* NbO(N$_2$H$_6$)F$_5$·H$_2$O (Pnma, orthorhombic): r²SCAN+rVV10 nearest-neighbour bond length d(H–O) 0.98 Å, nearest-neighbour bond length d(N–H) 1.04 Å, nearest-neighbour bond length d(H–F) 1.71 Å, nearest-neighbour bond length d(Nb–O) 1.76 Å, nearest-neighbour bond length d(Nb–F) 1.92 Å